Calculated properties

Ni3Mg2O8 (C2/m)
functional: r²SCAN+U
unit cell volume (Z = 2): 250.4 Å³

inverse spinel nickel manganite (Imma)
functional: r²SCAN+rVV10
unit cell volume: 288.7 Å³
number of formula units Z: 4

La2TiIr4Ga3 (P-4m2)
functional: r2SCAN meta-GGA
unit cell volume (Z = 1): 190.9 Å³

Al7Pt (Fm-3m)
functional: vdW-DF3-opt1
unit cell volume: 495.6 Å³
number of atoms in the cell: 32

geversite (platinum diantimonide)
functional: DFT (PBE)
unit cell volume: 280.5 Å³
number of atoms in the cell: 12

wurtzite SiGe (P6_3mc)
functional: PET-OMat-S (machine-learned potential)
unit cell volume: 87.81 Å³
number of formula units Z: 2
volume per atom: 21.95 Å³

LiCsSeO4 (F-43m)
functional: MACE-MPA-0 (machine-learned potential)
unit cell volume: 566.9 Å³
number of formula units Z: 4

Sc3LuGe4 (Cm)
functional: r2SCAN meta-GGA
unit cell volume (16 atoms): 312.9 Å³